Computed values

compound & space group & system & theory & result \\
\hline
orthorhombic Ga2 Ge1 Mg1 N4 & Pmm2 & - & PET-MAD-S 1.6 (machine-learned potential) & lowest optical phonon at the zone centre (negative if imaginary) 143.8 cm⁻¹; mean lattice thermal conductivity at 300 K 61.98 W/(m K); mean lattice thermal conductivity at 300 K with a single isotope of each element 66.96 W/(m K) \\
orthorhombic Au1 K1 S2 & Cmcm & cell parameters taken from RbAuS2 & DFT (r2SCAN) & calculated band gap 1.12 eV \\